First-principles data

When lead substituting for gallium (Pb_Ga) in cubic AgGaSc₂ (Fm-3m) (1-in-8 replacement) is calculated with r²SCAN, the D(E) averaged from about 0.4 eV below to about 0.4 eV above EF is 0.717 states/eV per atom.
When hexagonal GaN₂NiTi₄ (P-6m2) is calculated with r²SCAN, the D(E) averaged from about 0.4 eV below to about 0.4 eV above EF is 0.596 states/eV per atom.
When a neutral molybdenum antisite on the niobium site (Mo_Nb) in hexagonal Mo₄NbP₆Ta (P-6m2) (48-atom supercell) is calculated with r2SCAN+SOC, the D(E) averaged from about 0.4 eV below to about 0.4 eV above EF is 0.417 states/eV per atom.
When Ga4N2PAs (P3m1) (P3m1 order with 40% unlike pairs) is calculated with revTPSS, the D(E) averaged from about 0.4 eV below to about 0.4 eV above EF is 0.083 states/eV per atom.
We ran PBEsol on monoclinic CaCu₄MgP₄Sr₂ (C2/m) and found that its D(E) averaged from about 0.4 eV below to about 0.4 eV above EF is 0.141 states/eV per atom.
When lead substituting for indium (Pb_In) in cubic InNbTi₂ (Fm-3m) (1-in-8 replacement) is calculated with PBEsol, the D(E) averaged from about 0.4 eV below to about 0.4 eV above EF is 0.930 states/eV per atom.
When monoclinic BaGa₂Sr (C2) is calculated with r²SCAN, the D(E) averaged from about 0.4 eV below to about 0.4 eV above EF is 0.634 states/eV per atom and the energy relative to the Cmcm ordering is 3.592 meV/atom.
We ran r²SCAN on orthorhombic Co₃FeMnNi₃ (Cccm) and found that its D(E) averaged from about 0.4 eV below to about 0.4 eV above EF is 0.714 states/eV per atom, its spin polarisation of the electronic states near the Fermi level is -52.15 % and its largest atomic spin magnetic moment is 3.269 μB.
When rhombohedral C₂HfN₂Ti₃ (R-3m) is calculated with PBEsol, the D(E) averaged from about 0.4 eV below to about 0.4 eV above EF is 0.321 states/eV per atom.
When TiAlO3 (Pnma) (-1.5% uniaxial strain along [010]) is calculated with PBEsol, the D(E) averaged from about 0.4 eV below to about 0.4 eV above EF is 0.438 states/eV per atom, the spin polarisation of the electronic states near the Fermi level is 96.36 %, the largest atomic spin magnetic moment is 0.907 μB, the total energy per atom referenced to zero strain is 1.097 meV/atom and the applied uniaxial stress (σ > 0 for tension) is -2.383 GPa.
We ran HSE06 on LaMnRuP2 (F222) and found that its D(E) averaged from about 0.4 eV below to about 0.4 eV above EF is 0.414 states/eV per atom.
We ran PBEsol on LuScIn4S8 (C2/m) (-3% biaxial strain in the (010) plane, other dimensions held) and found that its D(E) averaged from about 0.4 eV below to about 0.4 eV above EF is 0.361 states/eV per atom, its total energy per atom referenced to zero strain is 18.74 meV/atom and its mean in-plane stress (negative in compression) is -4.519 GPa.
We ran WC on a neutral molybdenum vacancy (Vac_Mo) in tetragonal FeMoV₆ (P4/mmm) (32-atom supercell) and found that its D(E) averaged from about 0.4 eV below to about 0.4 eV above EF is 1.142 states/eV per atom.
When tetragonal AsSn (I4mm) is calculated with TASK, the D(E) averaged from about 0.4 eV below to about 0.4 eV above EF is 0.240 states/eV per atom.
We ran LDA on Au3Al2 (Pnma) (remark: doubtful) and found that its D(E) averaged from about 0.4 eV below to about 0.4 eV above EF is 0.230 states/eV per atom.
When monoclinic CrNbSe₅ (P2₁/m) is calculated with LDA, the D(E) averaged from about 0.4 eV below to about 0.4 eV above EF is 0.320 states/eV per atom, the spin polarisation of the electronic states near the Fermi level is 49.37 % and the largest atomic spin magnetic moment is 2.890 μB.